DFT results

r²SCAN predicts that SnRuS (space group P2_1/c) has a principal component of the electric field gradient at the sulfur site of 2.24 ×10²¹ V/m², a S-site field-gradient asymmetry parameter of 0.23, an abs(CQ) for S of 3.75 MHz and a highest S NQR frequency of 1.89 MHz.